r²SCAN+rVV10 predicts that monoclinic Al2SeS2 in C2/m has a hole effective mass along [010] of 0.25 mₑ, a hole eff. mass (c direction) of 3.2 mₑ and an effective hole mass m_h along the reciprocal axis a* of 32 mₑ.
r²SCAN+rVV10 gives Pm-3m ScF3(110) on I-42d CuGaS2(101) an interfacial work of separation of 0.703 J/m2, a minimum atom–atom distance between film and substrate of 1.89 Å and an interfacial dipole shift of 1.44 eV.
DFT (PBEsol) gives orthorhombic AuAlO2 in Pna2_1 a formation energy of -1.62 eV atom⁻¹.
WC predicts that BaPd2Ag4 in I4/mmm has a mean density of states in a window of roughly ±0.2 eV centred on E_F of 0.341 states/eV per atom.
DFT (r2SCAN) predicts that orthorhombic La4Ni2Rh in Fdd2 has a plasma frequency along the a axis of 2.0 eV, a Drude plasma frequency along b of 2.4 eV and an ω_p (E ∥ c) of 2.1 eV.
DFT (r2SCAN) gives langasite-type SNGS a Sr-site V_zz of 2.65 ×10²¹ V/m², a quadrupole asymmetry parameter for strontium of 0.59, a Sr quadrupolar coupling magnitude of 19.6 MHz, a highest Sr NQR frequency of 3.17 MHz, a Ga-site V_zz of -6.05 ×10²¹ V/m² and a quadrupole asymmetry parameter for gallium of 0.02.
DFT (r2SCAN) predicts that cubic Ta2NbRu in Fm-3m has a R(450 nm) of 59 %, a R(550 nm) of 58 %, a R(633 nm) of 63 % and a R(650 nm) of 64 %.
DFT (r2SCAN) gives orthorhombic InSn2Te2Se in Imm2 a ρ_calc of 6.24 g/cm³, a cohesive energy of the solid of 2.98 eV atom⁻¹ and a DOS(E_F) of 0.342 per eV per atom.